Calculated properties

crystal; space group; theory; conventional cell volume (Z = 4) [Å³]; volume per atom [Å³]
tin(II) oxide; P213; PET-OMat-S (machine-learned potential); 150.2; 18.78